We ran DFT-r2SCAN on PtAu₂Zn₄ [Cmmm] and found that its unscreened Drude plasma energy is 6.71 eV, its minimum Drude plasma frequency over polarization directions is 6.60 eV, its energy of the lowest-lying plasmon is 12.09 eV, its plasmonic FOM (−Re ε/Im ε) at 633 nm is 1.2, its solar absorptance of an opaque sample is 25 % and its luminous transmittance T_lum for a 10 nm thin film is 35 %.

When HgInPSe [R3m] is calculated with DFT-r2SCAN (remark: without LO-TO splitting), the highest optical phonon frequency at Γ is 303 cm^-1.

We ran DFT-r2SCAN on DyMg₃ [Fm3̄m] and found that its ρ(300 K) is 14.0 μΩ·cm.

We ran DFT-r2SCAN on La₂Ir₄GaSn₃ [P4̄m2] and found that its reflectance at 450 nm is 48 %, its reflectance at 550 nm is 50 %, its reflectance at 633 nm is 50 % and its reflectance at 650 nm is 50 %.